Calculated properties

Q: What does RPBE against the same mixture relaxed again give for Zr2CuSb3 (space group P-4m2, tetragonal) (compare: mixture)?
A: The RPBE energy relative to the mixture of competing phases is 48 meV per atom.